First-principles data

Q: What does DFT-r2SCAN give for Nb4HfC4N in I4/mmm?
A: The phonon-limited resistivity at 300 K along the best direction in r2SCAN is 30.60 μΩ cm, the ratio of the highest to the lowest resistivity by direction in r2SCAN is 1.96, the phonon-limited resistivity at 77 K by Ziman's formula in r2SCAN is 4.96 μΩ cm, the rise of the phonon-limited resistivity with temperature at 300 K in r2SCAN is 0.399 % per K, the Drude lifetime of the electrons at 300 K in r2SCAN is 3.1 fs and the plasma energy in r2SCAN is 6.56 eV.

Task: estimate the DFT-r2SCAN result for Pt6Rh2Ta in P4_2/mnm.
Answer: states at Fermi level with spin-orbit coupling 0.93 per eV per atom and cohesive energy with spin-orbit coupling 5.86 eV/atom